First-principles data

Formula; Symmetry; Functional; Remark; Result
LaAg3S3; R-3; r2SCAN with spin–orbit coupling; -; undoped Seebeck coefficient with scattering by density of states (900 K) -891 μV/K
ordered Hg₀.₅Cd₀.₅Se; Cm, No. 8; r2SCAN with spin–orbit coupling; The undoped crystal's own electrons and holes change the coefficient by 10 μV/K or more up to 10¹⁹ per cm³ at 300 K, up to 10¹⁹ at 600 K and up to 10²⁰ at 900 K, and the second set's often at heavier doping and lower temperature too. Those values, of which some even have their sign reversed, hang on the gap, and on giving electrons and holes the same relaxation time. r2SCAN usually makes a gap too narrow. HSE06 gives these bands a gap of 0.54 eV; "undoped Seebeck coefficient with scattering by density of states (300 K) -90 μV/K; undoped Seebeck coefficient with scattering by density of states (600 K) -47 μV/K; undoped Seebeck coefficient with scattering by density of states (900 K) -38 μV/K"
proustite silver orthothioarsenite; -; r2SCAN with spin–orbit coupling; -; undoped Seebeck coefficient with scattering by density of states (900 K) 537 μV/K
ordered CuGaSe₁.₅S₀.₅; C2, No. 5; r2SCAN with spin–orbit coupling; The undoped crystal's own electrons and holes change the coefficient by 10 μV/K or more up to 10¹⁸ per cm³ at 900 K, and the second set's often at heavier doping and lower temperature too. Those values hang on the gap, and on giving electrons and holes the same relaxation time. r2SCAN usually makes a gap too narrow. HSE06 gives these bands a gap of 1.51 eV; "undoped Seebeck coefficient with scattering by density of states (600 K) -600 μV/K; undoped Seebeck coefficient with scattering by density of states (900 K) -386 μV/K"
NaCl-type terbium monobismuthide; -; r2SCAN with spin–orbit coupling; The undoped crystal's own electrons and holes change the coefficient by 10 μV/K or more up to 10²¹ per cm³ at 300 K, up to 10²¹ at 600 K and up to 10²¹ at 900 K, and the second set's often at heavier doping and lower temperature too. Those values, of which some even have their sign reversed, hang on the overlap, and on giving electrons and holes the same relaxation time. r2SCAN can close a real gap. In the DFT code and without spin-orbit coupling, HSE06 gives these bands no gap; "undoped Seebeck coefficient with scattering by density of states (300 K) 0 μV/K; undoped Seebeck coefficient with scattering by density of states (600 K) 1 μV/K; undoped Seebeck coefficient with scattering by density of states (900 K) 1 μV/K"
InCu₄Y; F-43m, No. 216; r2SCAN with spin–orbit coupling; The undoped crystal's own electrons and holes change the coefficient by 10 μV/K or more up to 10²⁰ per cm³ at 300 K, up to 10²¹ at 600 K and up to 10²¹ at 900 K, and the second set's often at heavier doping and lower temperature too. Those values hang on the overlap, and on giving electrons and holes the same relaxation time. r2SCAN can close a real gap. HSE06 gives these bands no gap; "undoped Seebeck coefficient with scattering by density of states (300 K) -94 μV/K; undoped Seebeck coefficient with scattering by density of states (600 K) -73 μV/K; undoped Seebeck coefficient with scattering by density of states (900 K) -53 μV/K"
GaMg₂Li; Fm-3m, No. 225; HSE06 with spin–orbit coupling; -; "undoped Seebeck coefficient with scattering by density of states (300 K) 4 μV/K; undoped Seebeck coefficient with scattering by density of states (600 K) 11 μV/K; undoped Seebeck coefficient with scattering by density of states (900 K) 17 μV/K"
GaCa₃N₃; P6₃/m, No. 176; r2SCAN with spin–orbit coupling; The undoped crystal's own electrons and holes change the coefficient by 10 μV/K or more up to 10¹⁸ per cm³ at 900 K, and the second set's often at heavier doping and lower temperature too. Those values hang on the gap, and on giving electrons and holes the same relaxation time. r2SCAN usually makes a gap too narrow. HSE06 gives these bands a gap of 1.86 eV; undoped Seebeck coefficient with scattering by density of states (900 K) -687 μV/K
ScBiAg₂Se₄; P2/m, No. 10; r2SCAN with spin–orbit coupling; The undoped crystal's own electrons and holes change the coefficient by 10 μV/K or more up to 10¹⁸ per cm³ at 600 K and up to 10¹⁹ at 900 K, and the second set's often at heavier doping and lower temperature too. Those values hang on the gap, and on giving electrons and holes the same relaxation time. r2SCAN usually makes a gap too narrow. HSE06 gives these bands a gap of 0.70 eV; "undoped Seebeck coefficient with scattering by density of states (300 K) 227 μV/K; undoped Seebeck coefficient with scattering by density of states (600 K) 268 μV/K; undoped Seebeck coefficient with scattering by density of states (900 K) 208 μV/K"
TlInS2-III; P63/mmc; HSE06 with spin–orbit coupling; -; "undoped Seebeck coefficient with scattering by density of states (600 K) -367 μV/K; undoped Seebeck coefficient with scattering by density of states (900 K) -254 μV/K"
CuAuAl2Te4; I-4; r2SCAN with spin–orbit coupling; -; "undoped Seebeck coefficient with scattering by density of states (600 K) -968 μV/K; undoped Seebeck coefficient with scattering by density of states (900 K) -643 μV/K"
FeSi-type SnRh; -; HSE06 with spin–orbit coupling; -; "undoped Seebeck coefficient with scattering by density of states (300 K) -11 μV/K; undoped Seebeck coefficient with scattering by density of states (600 K) -32 μV/K; undoped Seebeck coefficient with scattering by density of states (900 K) -42 μV/K"
RhSbO₄; I4₁md, No. 109; r2SCAN with spin–orbit coupling; The undoped crystal's own electrons and holes change the coefficient by 10 μV/K or more up to 10¹⁸ per cm³ at 600 K and up to 10²⁰ at 900 K, and the second set's often at heavier doping and lower temperature too. Those values, of which some even have their sign reversed, hang on the gap, and on giving electrons and holes the same relaxation time. r2SCAN usually makes a gap too narrow. HSE06 gives these bands a gap of 1.98 eV; "undoped Seebeck coefficient with scattering by density of states (600 K) -600 μV/K; undoped Seebeck coefficient with scattering by density of states (900 K) -389 μV/K"
AgYCaSe₃; P2₁/m, No. 11; r2SCAN with spin–orbit coupling; The undoped crystal's own electrons and holes change the coefficient by 10 μV/K or more up to 10¹⁸ per cm³ at 900 K, and the second set's often at heavier doping and lower temperature too. Those values hang on the gap, and on giving electrons and holes the same relaxation time. r2SCAN usually makes a gap too narrow. HSE06 gives these bands a gap of 1.52 eV; "undoped Seebeck coefficient with scattering by density of states (600 K) -750 μV/K; undoped Seebeck coefficient with scattering by density of states (900 K) -527 μV/K"
FeRuP4; P2/m; HSE06 with spin–orbit coupling; -; "undoped Seebeck coefficient with scattering by density of states (600 K) 470 μV/K; undoped Seebeck coefficient with scattering by density of states (900 K) 201 μV/K"
HgAg₂GeTe₂S₂; Fmm2, No. 42; r2SCAN with spin–orbit coupling; The undoped crystal's own electrons and holes change the coefficient by 10 μV/K or more up to 10¹⁹ per cm³ at 300 K, up to 10²⁰ at 600 K and up to 10²⁰ at 900 K, and the second set's often at heavier doping and lower temperature too. Those values, of which some even have their sign reversed, hang on the overlap, and on giving electrons and holes the same relaxation time. r2SCAN can close a real gap. HSE06 gives these bands a gap of 0.43 eV; "undoped Seebeck coefficient with scattering by density of states (300 K) -53 μV/K; undoped Seebeck coefficient with scattering by density of states (600 K) -36 μV/K; undoped Seebeck coefficient with scattering by density of states (900 K) -33 μV/K"
AgAs₂; P2₁/c, No. 14; HSE06 with spin–orbit coupling; -; "undoped Seebeck coefficient with scattering by density of states (600 K) -191 μV/K; undoped Seebeck coefficient with scattering by density of states (900 K) -154 μV/K"
Si3As4; P-43m; r2SCAN with spin–orbit coupling; The undoped crystal's own electrons and holes change the coefficient by 10 μV/K or more up to 10¹⁸ per cm³ at 600 K and up to 10¹⁹ at 900 K, and the second set's often at heavier doping and lower temperature too. Those values hang on the gap, and on giving electrons and holes the same relaxation time. r2SCAN usually makes a gap too narrow. HSE06 gives these bands a gap of 0.92 eV; "undoped Seebeck coefficient with scattering by density of states (600 K) -478 μV/K; undoped Seebeck coefficient with scattering by density of states (900 K) -329 μV/K"
ZrZnSr₂S₅; Cmc2₁, No. 36; r2SCAN with spin–orbit coupling; The undoped crystal's own electrons and holes change the coefficient by 10 μV/K or more up to 10¹⁸ per cm³ at 900 K, and the second set's often at heavier doping and lower temperature too. Those values hang on the gap, and on giving electrons and holes the same relaxation time. r2SCAN usually makes a gap too narrow. HSE06 gives these bands a gap of 1.73 eV; "undoped Seebeck coefficient with scattering by density of states (600 K) -551 μV/K; undoped Seebeck coefficient with scattering by density of states (900 K) -517 μV/K"
CdZnSeS; P3m1; HSE06 with spin–orbit coupling; -; undoped Seebeck coefficient with scattering by density of states (900 K) -862 μV/K
In2SnS; I-42d; r2SCAN with spin–orbit coupling; The undoped crystal's own electrons and holes change the coefficient by 10 μV/K or more up to 10¹⁹ per cm³ at 300 K, up to 10²⁰ at 600 K and up to 10²⁰ at 900 K, and the second set's often at heavier doping and lower temperature too. Those values, of which some even have their sign reversed, hang on the gap, and on giving electrons and holes the same relaxation time. r2SCAN can close a real gap. HSE06 gives these bands a gap of 0.25 eV; "undoped Seebeck coefficient with scattering by density of states (300 K) -21 μV/K; undoped Seebeck coefficient with scattering by density of states (600 K) -12 μV/K; undoped Seebeck coefficient with scattering by density of states (900 K) -11 μV/K"
diniobium trioxide; R-3, No. 148; HSE06 with spin–orbit coupling; The electrons are so heavy that they may hop rather than move in bands, which the calculation assumes; "undoped Seebeck coefficient with scattering by density of states (300 K) 805 μV/K; undoped Seebeck coefficient with scattering by density of states (600 K) 402 μV/K; undoped Seebeck coefficient with scattering by density of states (900 K) 267 μV/K"
SnMgAg₂S₄; P-42m, No. 111; HSE06 with spin–orbit coupling; -; undoped Seebeck coefficient with scattering by density of states (900 K) -865 μV/K
silver metaborate; I-42d, No. 122; r2SCAN with spin–orbit coupling; -; undoped Seebeck coefficient with scattering by density of states (900 K) -894 μV/K
tetragonal diruthenium trisilicide; -; HSE06 with spin–orbit coupling; -; "undoped Seebeck coefficient with scattering by density of states (600 K) 724 μV/K; undoped Seebeck coefficient with scattering by density of states (900 K) 488 μV/K"
Li2AuTl; F-43m; r2SCAN with spin–orbit coupling; The undoped crystal's own electrons and holes change the coefficient by 10 μV/K or more up to 10²¹ per cm³ at 300 K, up to 10²¹ at 600 K and up to 10²¹ at 900 K, and the second set's often at heavier doping and lower temperature too. Those values, of which some even have their sign reversed, hang on the overlap, and on giving electrons and holes the same relaxation time. r2SCAN can close a real gap. HSE06 gives these bands no gap; "undoped Seebeck coefficient with scattering by density of states (300 K) -2 μV/K; undoped Seebeck coefficient with scattering by density of states (600 K) -4 μV/K; undoped Seebeck coefficient with scattering by density of states (900 K) -7 μV/K"
SnInRh₃Se₂; R-3m, No. 166; r2SCAN with spin–orbit coupling; The undoped crystal's own electrons and holes change the coefficient by 10 μV/K or more up to 10²⁰ per cm³ at 300 K, up to 10²¹ at 600 K and up to 10²¹ at 900 K, and the second set's often at heavier doping and lower temperature too. Those values, of which some even have their sign reversed, hang on the overlap, and on giving electrons and holes the same relaxation time. r2SCAN can close a real gap. HSE06 gives these bands no gap; "undoped Seebeck coefficient with scattering by density of states (300 K) 30 μV/K; undoped Seebeck coefficient with scattering by density of states (600 K) 54 μV/K; undoped Seebeck coefficient with scattering by density of states (900 K) 50 μV/K"
B₂AsP; I-42d, No. 122; r2SCAN with spin–orbit coupling; -; undoped Seebeck coefficient with scattering by density of states (900 K) 67 μV/K
Bi₂CaSe₄; R-3m, No. 166; HSE06 with spin–orbit coupling; -; "undoped Seebeck coefficient with scattering by density of states (300 K) -694 μV/K; undoped Seebeck coefficient with scattering by density of states (600 K) -402 μV/K; undoped Seebeck coefficient with scattering by density of states (900 K) -283 μV/K"
Th3P4; I-43d; r2SCAN with spin–orbit coupling; The undoped crystal's own electrons and holes change the coefficient by 10 μV/K or more up to 10¹⁹ per cm³ at 600 K and up to 10²⁰ at 900 K, and the second set's often at heavier doping and lower temperature too. Those values, of which some even have their sign reversed, hang on the gap, and on giving electrons and holes the same relaxation time. r2SCAN usually makes a gap too narrow. HSE06 gives these bands a gap of 0.55 eV; "undoped Seebeck coefficient with scattering by density of states (300 K) -672 μV/K; undoped Seebeck coefficient with scattering by density of states (600 K) -363 μV/K; undoped Seebeck coefficient with scattering by density of states (900 K) -246 μV/K"
Sb2SeS2; C2/m; HSE06 with spin–orbit coupling; -; undoped Seebeck coefficient with scattering by density of states (900 K) -345 μV/K
Ca2AgScTe4; P2/m; HSE06 with spin–orbit coupling; -; "undoped Seebeck coefficient with scattering by density of states (600 K) 169 μV/K; undoped Seebeck coefficient with scattering by density of states (900 K) 28 μV/K"